formula; space group; functional; result
Zr6CuP2; P-62m; DFT (r2SCAN); "main component Vzz of the EFG tensor at Cu 1.75 ×10²¹ V/m²; asymmetry parameter of the electric field gradient at Cu 0.00; magnitude of the Cu quadrupole coupling constant 9.31 MHz; maximum copper nuclear quadrupole resonance (NQR) frequency 4.66 MHz; main component Vzz of the EFG tensor at P 0.47 ×10²¹ V/m²; asymmetry parameter of the electric field gradient at P 0.00"
NiPt3Cu4; Immm, #71; DFT (r2SCAN); "main component Vzz of the EFG tensor at Ni -5.62 ×10²¹ V/m²; asymmetry parameter of the electric field gradient at Ni 0.13; magnitude of the Ni quadrupole coupling constant 22.0 MHz; maximum nickel nuclear quadrupole resonance (NQR) frequency 11.0 MHz"
NbNiCuZn; P4mm, #99; DFT (r2SCAN); "main component Vzz of the EFG tensor at Nb -2.92 ×10²¹ V/m²; asymmetry parameter of the electric field gradient at Nb 0.00; magnitude of the Nb quadrupole coupling constant 22.6 MHz; maximum niobium nuclear quadrupole resonance (NQR) frequency 3.77 MHz; main component Vzz of the EFG tensor at Ni 0.41 ×10²¹ V/m²; asymmetry parameter of the electric field gradient at Ni 0.00"
ordered K0.5Na1.5AuBi; Pm, #6; r2SCAN+rVV10; "main component Vzz of the EFG tensor at K -1.23 ×10²¹ V/m²; asymmetry parameter of the electric field gradient at K 0.05; magnitude of the K quadrupole coupling constant 1.79 MHz; maximum potassium nuclear quadrupole resonance (NQR) frequency 0.897 MHz"
Ag2Au2Sn; P4/mbm, #127; DFT (r2SCAN); "main component Vzz of the EFG tensor at Ag 5.04 ×10²¹ V/m²; asymmetry parameter of the electric field gradient at Ag 0.61; main component Vzz of the EFG tensor at Sn 9.92 ×10²¹ V/m²; asymmetry parameter of the electric field gradient at Sn 0.00"
Sr2MgIr2; C2/c, #15; DFT (r2SCAN); "main component Vzz of the EFG tensor at Sr 7.38 ×10²¹ V/m²; asymmetry parameter of the electric field gradient at Sr 0.63; magnitude of the Sr quadrupole coupling constant 54.4 MHz; maximum strontium nuclear quadrupole resonance (NQR) frequency 8.77 MHz; main component Vzz of the EFG tensor at Mg -2.25 ×10²¹ V/m²; asymmetry parameter of the electric field gradient at Mg 0.51"
KBeAs; Pnma; DFT (r2SCAN); "main component Vzz of the EFG tensor at K 0.76 ×10²¹ V/m²; asymmetry parameter of the electric field gradient at K 0.78; magnitude of the K quadrupole coupling constant 1.11 MHz; maximum potassium nuclear quadrupole resonance (NQR) frequency 0.610 MHz; main component Vzz of the EFG tensor at Be 0.84 ×10²¹ V/m²; asymmetry parameter of the electric field gradient at Be 0.22"
Gd6CoCl10; P-1; r2SCAN+rVV10; "main component Vzz of the EFG tensor at Co 11.0 ×10²¹ V/m²; asymmetry parameter of the electric field gradient at Co 0.04; magnitude of the Co quadrupole coupling constant 112 MHz; maximum cobalt nuclear quadrupole resonance (NQR) frequency 24.0 MHz"